DFT results

CsNa2VSe4 [I-42m] by r²SCAN+rVV10 → nearest neighbours (V–Se) 2.28 Å, nearest neighbours (Na–Se) 2.90 Å, nearest neighbours (Cs–Se) 3.64 Å
YPtP [P-6m2, #187], interchange of one Pt atom and one Y atom, charge: 0 by r2SCAN → energy to exchange two nearby atoms 6.50 eV
Tl2PaNpO6 [I4/mmm, #139] by r2SCAN → nearest neighbours (Np–O) 2.10 Å, nearest neighbours (Pa–O) 2.10 Å, nearest neighbours (Tl–O) 3.07 Å
La2YPt4Ge3 [P-4m2, #115] by r2SCAN → interband ε2 (3 eV) 9.5, interband ε2 (5 eV) 8.6
TiNb3O6 [R-3, #148] by HSE06, of the electrons alone, at long wavelengths → birefringence 0.086, refractive index 2.708
Zr2Rh3Cu [P-3m1] by r2SCAN → interband ε2 (0.5 eV) 62, interband ε2 (0.75 eV) 41, interband ε2 (1 eV) 34, interband ε2 (1.25 eV) 28, interband ε2 (1.5 eV) 23, interband ε2 (2 eV) 22
Ba2BiSbS5 [Cmc21] by HSE06+SOC → undoped Seebeck coefficient (c, 300 K) 373 μV/K, undoped Seebeck coefficient (c, 600 K) 280 μV/K, undoped Seebeck coefficient (c, 900 K) 254 μV/K
ZnC4N6 (Zn(dca)2) [Pnma, #62], mobile holes (h⁺) by HSE06+SOC (remark: The holes are so heavy that they may hop rather than move in bands, which the calculation assumes) → Seebeck coefficient at 300 K (doping 1e+18 per cm³) 805 μV/K, Seebeck coefficient at 300 K (doping 1e+19 per cm³) 607 μV/K, Seebeck coefficient at 300 K (doping 1e+20 per cm³) 408 μV/K, Seebeck coefficient at 300 K (doping 1e+21 per cm³) 208 μV/K
LaInTeO6 [P-31c, #163] by r2SCAN → nearest neighbours (Te–O) 1.93 Å, nearest neighbours (In–O) 2.16 Å, nearest neighbours (La–O) 2.46 Å
AgAl3As2Se2 [P-4m2, #115], missing aluminum atom, Wyckoff position 2f (0.5, 0.5, 0.26) by r²SCAN with HSE06 band edges → transition level above valence band (+2/+1) 0.03 eV, transition level below conduction band (+2/+1) 2.04 eV, transition level above valence band (+1/-1) 0.52 eV, transition level below conduction band (+1/-1) 1.54 eV, transition level above valence band (-1/-2) 0.88 eV, transition level below conduction band (-1/-2) 1.18 eV
BaIn2Se4 [Fddd, #70], barium-on-indium antisite defect, Wyckoff position 32h (0.09, 0.3, 0.25) by r²SCAN+rVV10 with HSE06 band edges (remark: further charges may be stable) → transition level above valence band (0/-1) 1.03 eV, transition level below conduction band (0/-1) 1.64 eV
Y2Rh3Al [R-3m, #166] by r2SCAN → interband ε2 (3 eV) 14, interband ε2 (5 eV) 6.4
Ba2WO3F4 [Cc, #9] by r2SCAN → refractive indices for light polarised (along b) 1.680, refractive indices for light polarised (at θ = 53° from z and φ = 0° from x) 1.694, refractive indices for light polarised (along c) 1.815
Cs3AuBrF [P2_1/m, #11] by r²SCAN+rVV10 → energy above hull 121 meV/atom, cohesive energy 3.07 eV/atom, density 4.31 g/cm³, formation energy with spin-orbit coupling -1.623 eV/atom
RbAsH2 [Pmmn, #59] by r2SCAN → electron mass (along b) 0.27 m_e, electron mass (along a) 0.40 m_e, electron mass (along c) 0.48 m_e
Pb6B10O21 [P-1, #2], chlorine atom occupying an oxygen lattice site, 2i site, fractional coordinates 0.45, 0.78, 0.47, growth regime where this defect forms most readily by r²SCAN with HSE06 band edges (remark: further charges may be stable) → formation energy with Fermi level at valence band top (charge +1) -0.39 eV, formation energy with Fermi level at valence band top (charge 0) 2.77 eV, formation energy with Fermi level at valence band top (charge -1) 6.75 eV